We ran DFT-PBE on Hg2Zn4Se3Te3 [P3m1] and found that its unit cell volume is 349.9 Å³, its number of atoms in the cell is 12 and its volume per atom is 29.15 Å³.
When TiNb₂O₄ [P1̄] is calculated with r²SCAN+U, the unit cell volume (63 atoms) is 767.3 Å³ and the volume per atom is 12.18 Å³.
We ran DFT-r2SCAN on Sm₂Mn₃Sb₄S₁₂ [C2/m] and found that its unit cell volume is 928.6 Å³ and its number of atoms in the cell is 42.
We ran r²SCAN+D3(BJ) on NbW₂Mo₂S₁₀ [Cm] and found that its unit cell volume (Z = 2) is 541.1 Å³ and its volume per atom is 18.04 Å³.
We ran EAM (force field) on PtCu4 [Immm] (remark: doubtful: it relaxed to a cell whose proportions differ from the given one's by over 8%) and found that its unit cell volume (Z = 2) is 118.7 Å³.
We ran DFT-r2SCAN on LiNiSn [P6₃/mmc] and found that its unit cell volume is 90.90 Å³ and its number of formula units Z is 2.
We ran PET-OMat-S+D3(BJ) (machine-learned potential) on Se [Cmcm] and found that its unit cell volume is 220.4 Å³ and its number of atoms in the cell is 8.
When Ni2Pt2Cu [Immm] is calculated with DFT-r2SCAN, the unit cell volume (10 atoms) is 129.4 Å³.
We ran DFT-r2SCAN on Ac₃AlN [Pm3̄m] and found that its unit cell volume (5 atoms) is 150.6 Å³.
When RuCu3 [Pm-3m] is calculated with DFT-r2SCAN, the unit cell volume is 48.55 Å³ and the number of formula units Z is 1.
When scandium aluminate (ScAlO₃) [R32] is calculated with DFT-PBEsol, the unit cell volume (hexagonal axes, Z = 6) is 299.7 Å³.
We ran MACE-MPA-0 (machine-learned potential) on WNi2Ga [P4/mmm] and found that its unit cell volume (Z = 1) is 51.00 Å³ and its volume per atom is 12.75 Å³.